First-principles data

| Formula | Space group | System | Theory | Third-order force as a percentage of the second-order force for classical thermal displacements | 4ph percentage of the scattering rate of heat-carrying modes | Percentage contribution of tunneling to thermal conductivity |
|---|---|---|---|---|---|---|
| MgNb2O6 | No. 60 | T/K = 600 | DFT-r2SCAN | 20 | 7 | 27 |
| spinel MgAl2S4 | - | T/K = 300 | DFT-r2SCAN | 16 | 4 | 6 |